* TaC in P6_3/mmc, (10-10) face, slab: large: the study of adsorption in BEEF-vdW (on RPBE's structures) spread of the adsorption energy of O over BEEF-vdW's ensemble 0.21 eV